With a learned potential, harmonic, on a structure that the potential relaxed and DFT didn't, we obtain for Sc2AgBe [Fm-3m, cubic] a ratio of the lowest phonon gap's upper edge to its lower (1 if there is no gap) by a learned potential of 1.18, a zero-point energy by a learned potential of 35.5 meV per atom and a vibrational entropy at 298 K by a learned potential of 128.8 J/(mol K).
With a learned potential, harmonic, on a structure that the potential relaxed and DFT didn't, we obtain for ScZr$_{7}$Co$_{16}$In$_{8}$ intermetallic [No. 225] a ratio of the lowest phonon gap's upper edge to its lower (1 if there is no gap) by a learned potential of 1.08, a zero-point energy by a learned potential of 32.2 meV per atom and a vibrational entropy at 298 K by a learned potential of 1005 J/(mol K).
With a learned potential, harmonic, on a structure that the potential relaxed and DFT didn't, we obtain for ReO$_{2}$Cl$_{2}$ [No. 12] a ratio of the lowest phonon gap's upper edge to its lower (1 if there is no gap) by a learned potential of 1.1, a zero-point energy by a learned potential of 56.6 meV per atom and a vibrational entropy at 298 K by a learned potential of 133.5 J/(mol K).
Calculations on YPd5Be2 [I4/mmm] (element: Be) with a learned potential, harmonic, on a structure that the potential relaxed and DFT didn't yield a ratio of the lowest phonon gap's upper edge to its lower (1 if there is no gap) by a learned potential of 1.62, a zero-point energy by a learned potential of 37.3 meV per atom, a vibrational entropy at 298 K by a learned potential of 244.0 J/(mol K), a mean frequency of Be's vibrations by a learned potential of 369 cm⁻¹ and a root-mean-square displacement of Be along one axis at 298 K by a learned potential of 0.098 Å.
With a learned potential, harmonic, on a structure that the potential relaxed and DFT didn't, we obtain for FeSbS [P21/c] (element: Sb) a ratio of the lowest phonon gap's upper edge to its lower (1 if there is no gap) by a learned potential of 1.13, a zero-point energy by a learned potential of 46.4 meV per atom, a vibrational entropy at 298 K by a learned potential of 73.2 J/(mol K), a mean frequency of Sb's vibrations by a learned potential of 151 cm⁻¹ and a root-mean-square displacement of Sb along one axis at 298 K by a learned potential of 0.061 Å.
Calculations on NaGa3P2S2 [P-4m2] (element: Na) with PET-MAD, harmonic, on a structure that the potential relaxed and DFT didn't yield a ratio of the lowest phonon gap's upper edge to its lower (1 if there is no gap) by a learned potential of 1.03, a zero-point energy by a learned potential of 42.0 meV per atom, a vibrational entropy at 298 K by a learned potential of 224.0 J/(mol K), a mean frequency of Na's vibrations by a learned potential of 174 cm⁻¹ and a mean force constant of Na by a learned potential of 47 N/m.
Calculations on CsBiSc$_{2}$Se$_{6}$ (cesium bismuth scandium selenide) [No. 8] with PET-MAD, harmonic (on a structure that the potential relaxed and DFT didn't) yield a ratio of the lowest phonon gap's upper edge to its lower (1 if there is no gap) by a learned potential of 1.07, a zero-point energy by a learned potential of 23.7 meV per atom, a vibrational entropy at 298 K by a learned potential of 415 J/(mol K) and a harmonic heat capacity at 298 K by a learned potential of 240 J/(mol K).
Calculations on RbLiAl2Se4 [Ima2] with a learned potential, harmonic, on a structure that the potential relaxed and DFT didn't yield a ratio of the lowest phonon gap's upper edge to its lower (1 if there is no gap) by a learned potential of 1.04, a zero-point energy by a learned potential of 36.6 meV per atom and a vibrational entropy at 298 K by a learned potential of 284.0 J/(mol K).
Calculations on Pb$_{2}$SnF$_{6}$ (lead tin fluoride) [No. 13] with a learned potential, harmonic, on a structure that the potential relaxed and DFT didn't yield a ratio of the lowest phonon gap's upper edge to its lower (1 if there is no gap) by a learned potential of 1.02, a zero-point energy by a learned potential of 32.0 meV per atom and a vibrational entropy at 298 K by a learned potential of 321.3 J/(mol K).
Calculations on LiNbH6Si2O10 [P1] with a learned potential, harmonic, on a structure that the potential relaxed and DFT didn't yield a ratio of the lowest phonon gap's upper edge to its lower (1 if there is no gap) by a learned potential of 1.01, a zero-point energy by a learned potential of 155.4 meV per atom and a vibrational entropy at 298 K by a learned potential of 280 J/(mol K).
With PET-MAD, harmonic (on a structure that the potential relaxed and DFT didn't), we obtain for Ag$_{2}$PS$_{3}$ [No. 2] a ratio of the lowest phonon gap's upper edge to its lower (1 if there is no gap) by a learned potential of 1.05, a zero-point energy by a learned potential of 38.1 meV per atom, a vibrational entropy at 298 K by a learned potential of 4.27 k_B per atom and a harmonic heat capacity at 298 K by a learned potential of 2.68 k_B per atom.
Calculations on Na$_{2}$Cu$_{7}$S$_{8}$ (sodium copper sulfide) [No. 166] with PET-MAD, harmonic (on a structure that the potential relaxed and DFT didn't) yield a ratio of the lowest phonon gap's upper edge to its lower (1 if there is no gap) by a learned potential of 1.07, a zero-point energy by a learned potential of 34.7 meV per atom, a vibrational entropy at 298 K by a learned potential of 558 J/(mol K) and a harmonic heat capacity at 298 K by a learned potential of 391 J/(mol K).
Calculations on AgTeS [No. 198] with PET-MAD, harmonic (on a structure that the potential relaxed and DFT didn't) yield a ratio of the lowest phonon gap's upper edge to its lower (1 if there is no gap) by a learned potential of 1.18, a zero-point energy by a learned potential of 24.4 meV per atom, a vibrational entropy at 298 K by a learned potential of 124.5 J/(mol K) and a harmonic heat capacity at 298 K by a learned potential of 71.7 J/(mol K).
Calculations on Ba$_{2}$Pd intermetallic [No. 166] with a learned potential, harmonic, on a structure that the potential relaxed and DFT didn't yield a ratio of the lowest phonon gap's upper edge to its lower (1 if there is no gap) by a learned potential of 1.11, a zero-point energy by a learned potential of 13.2 meV per atom and a vibrational entropy at 298 K by a learned potential of 162.0 J/(mol K).
With PET-MAD, harmonic (on a structure that the potential relaxed and DFT didn't), we obtain for ThCl$_{2}$ (thorium chloride) [No. 166] a ratio of the lowest phonon gap's upper edge to its lower (1 if there is no gap) by a learned potential of 1.7, a zero-point energy by a learned potential of 27.9 meV per atom, a vibrational entropy at 298 K by a learned potential of 111.6 J/(mol K) and a harmonic heat capacity at 298 K by a learned potential of 71.1 J/(mol K).
Calculations on Na$_{4}$HgTlSb (sodium mercury thallium antimonide) [No. 160] with PET-OMAD, harmonic (on a structure that the potential relaxed and DFT didn't) yield a ratio of the lowest phonon gap's upper edge to its lower (1 if there is no gap) by a learned potential of 1.1, a zero-point energy by a learned potential of 18.1 meV per atom, a vibrational entropy at 298 K by a learned potential of 339.5 J/(mol K) and a harmonic heat capacity at 298 K by a learned potential of 170.8 J/(mol K).
With a learned potential, harmonic, on a structure that the potential relaxed and DFT didn't, we obtain for Ca$_{2}$PbMoO$_{6}$ (calcium lead molybdenum oxide) [No. 7] a ratio of the lowest phonon gap's upper edge to its lower (1 if there is no gap) by a learned potential of 1.03, a zero-point energy by a learned potential of 59.7 meV per atom and a vibrational entropy at 298 K by a learned potential of 228 J/(mol K).
Calculations on CuAl$_{2}$Cl$_{7}$ (copper aluminum chloride) [No. 5] with PET-MAD, harmonic (on a structure that the potential relaxed and DFT didn't) yield a ratio of the lowest phonon gap's upper edge to its lower (1 if there is no gap) by a learned potential of 1.31, a zero-point energy by a learned potential of 37.7 meV per atom, a vibrational entropy at 298 K by a learned potential of 352 J/(mol K) and a harmonic heat capacity at 298 K by a learned potential of 223 J/(mol K).
Calculations on Ca$_{4}$SiO$_{6}$ [No. 167] (element: Ca) with a learned potential, harmonic, on a structure that the potential relaxed and DFT didn't yield a ratio of the lowest phonon gap's upper edge to its lower (1 if there is no gap) by a learned potential of 1, a zero-point energy by a learned potential of 69.1 meV per atom, a vibrational entropy at 298 K by a learned potential of 185 J/(mol K), a mean frequency of Ca's vibrations by a learned potential of 245 cm⁻¹ and a root-mean-square displacement of Ca along one axis at 298 K by a learned potential of 0.073 Å.
Calculations on LaPtSn intermetallic [No. 189] with a learned potential, harmonic, on a structure that the potential relaxed and DFT didn't yield a ratio of the lowest phonon gap's upper edge to its lower (1 if there is no gap) by a learned potential of 1, a zero-point energy by a learned potential of 20.4 meV per atom and a vibrational entropy at 298 K by a learned potential of 128.1 J/(mol K).
Calculations on K$_{2}$NiF$_{5}$ (potassium nickel fluoride) [No. 123] with PET-OMat, harmonic (on a structure that the potential relaxed and DFT didn't) yield a ratio of the lowest phonon gap's upper edge to its lower (1 if there is no gap) by a learned potential of 1.04, a zero-point energy by a learned potential of 43.2 meV per atom, a vibrational entropy at 298 K by a learned potential of 243.2 J/(mol K) and a harmonic heat capacity at 298 K by a learned potential of 174.4 J/(mol K).
With PET-MAD, harmonic (on a structure that the potential relaxed and DFT didn't), we obtain for ZrTiTe$_{4}$ (zirconium titanium telluride) [No. 164] a ratio of the lowest phonon gap's upper edge to its lower (1 if there is no gap) by a learned potential of 1, a zero-point energy by a learned potential of 21.2 meV per atom, a vibrational entropy at 298 K by a learned potential of 257.4 J/(mol K) and a harmonic heat capacity at 298 K by a learned potential of 145.2 J/(mol K).
With PET-OMat, harmonic (on a structure that the potential relaxed and DFT didn't), we obtain for NaPaO$_{3}$ (sodium protactinium oxide) [No. 204] (element: Na) a ratio of the lowest phonon gap's upper edge to its lower (1 if there is no gap) by a learned potential of 1, a zero-point energy by a learned potential of 46.4 meV per atom, a vibrational entropy at 298 K by a learned potential of 143.0 J/(mol K), a harmonic heat capacity at 298 K by a learned potential of 107.5 J/(mol K) and a mean frequency of Na's vibrations by a learned potential of 126 cm⁻¹.
Calculations on Tl$_{3}$AsSe$_{3}$ [No. 160] with a learned potential, harmonic, on a structure that the potential relaxed and DFT didn't yield a ratio of the lowest phonon gap's upper edge to its lower (1 if there is no gap) by a learned potential of 1.2, a zero-point energy by a learned potential of 17.0 meV per atom and a vibrational entropy at 298 K by a learned potential of 370.3 J/(mol K).